Task: estimate the DFT (r2SCAN) result for Cs2HgRu(CN)6 (Fm-3m, cubic).
Answer: cell volume V (Z = 4) 1358 Å³

Task: estimate the DFT (r2SCAN) result for PdB3 (P-1).
Answer: cell volume V 662.4 Å³, number of atoms in the cell 72 and volume per atom 9.200 Å³